| Crystal | Symmetry | Functional | Remark | Magnetic moment [μB per formula unit] |
|---|---|---|---|---|
| nickel copper nitride NiCu3N | Pm-3m | PBEsol | - | 0.00 |
| MgP4 (magnesium tetraphosphide) | C2/c | r2SCAN+rVV10 | - | 0.00 |
| B2O5Th | C2/c | r²SCAN | - | 0.00 |
| Mn-Ru-Al-In compound Mn2Ru4Al3In3 | I4/mmm | HISS | another spin order may be lower | 8.81 |
| Cr-Rh compound CrRh3 | Pm-3m | r²SCAN | other calculations of this phase find no net moment | 1.75 |
| barium vanadium fluoride BaVF6 | R-3m | LDA | another spin order may be lower | 1.00 |
| zirconium iridium germanide ZrIrGe | Pnma | r²SCAN | - | 0.00 |
| Bi2MgTe4 | R-3m | r2SCAN+rVV10 | - | 0.00 |
| BeF2O5P2 | I213 | r2SCAN+rVV10 | - | 0.00 |
| Fe-Co compound FeCo3 | P4/mmm | HSE06 | not the ground state | 4.96 |
| rutile VO2 | P42/mnm | PBE | - | 1.00 |
| Ni-Mn-Fe compound Ni4Mn3Fe | I4/mmm | r²SCAN | doubtful: it relaxed to a cell whose proportions differ from the given one's by over 8% | 18.12 |
| barium cobalt nickel arsenide BaCoNiAs2 | I-4m2 | PW91 | doubtful; other calculations of this phase find no net moment | 1.00 |
| iron chromium telluride FeCr2Te4 | C2/m | r²SCAN | - | 9.77 |
| lithium lutetium oxide Li3LuO3 | P21/c | HSEsol | - | 0.00 |
| Ba6ZrS8 | Fm-3m | r2SCAN+rVV10 | - | 0.00 |
| Ti-In compound Ti4In3 | P63/m | r²SCAN | - | 0.00 |
| BaCuScS3 | Cmcm | HSE06 | - | 0.00 |
| Na3TaO4 | C2/c | r²SCAN | - | 0.00 |
| As2OYb4 | I4/mmm | r²SCAN | - | 0.00 |
| lithium cadmium aluminum fluoride LiCdAlF6 | P312 | r2SCAN+rVV10 | - | 0.00 |
| NbO8TaTiV | Cm | rev-vdW-DF2 | another spin order may be lower | 2.39 |
| WMnFeZn | F-43m | LDA | another spin order may be lower | 0.67 |
| yttrium iridium boride YIrB | P21/c | r²SCAN | - | 0.00 |
| CsTlCoO2 | Cccm | PBE+U | - | 0.00 |
| USi3 | Pm-3m | revTPSS | - | 0.00 |
| manganese aluminum germanide Mn2AlGe2 | Cm | r²SCAN | - | 0.00 |
| Y-Zr-Pt compound YZrPt6 | Fm-3m | r²SCAN | - | 0.00 |
| BaGeIrO6 | P312 | mBEEF | not the ground state | 2.78 |
| Ba2SiO4 (barium orthosilicate) | P213 | r2SCAN0 | - | 0.00 |
| O8S2Th | I-4m2 | r²SCAN | - | 0.00 |
| Al2SSe2 | Imm2 | r²SCAN | - | 0.00 |